Computed values

VCu2Zn3 (space group P4/mmm, no. 123) by DFT-r2SCAN => mean Bader charge (V) 0.63 e, mean Bader charge (Cu) -0.16 e, mean Bader charge (Zn) -0.10 e